First-principles data

CuKS (space group P-6m2, No. 187) by DFT-PBEsol (remark: doubtful: two programs disagree under PBEsol) -> mean lattice thermal conductivity at 300 K 4.487 W/(m K), mean lattice thermal conductivity at 300 K with a single isotope of each element 4.590 W/(m K)
K2O2Zn (space group I4/mmm, No. 139) by DFT-r2SCAN -> mean lattice thermal conductivity at 300 K 3.711 W/(m K), lattice thermal conductivity across the c axis at 300 K 3.197 W/(m K), lattice thermal conductivity along the c axis at 300 K 4.738 W/(m K), mean lattice thermal conductivity at 300 K with a single isotope of each element 3.764 W/(m K)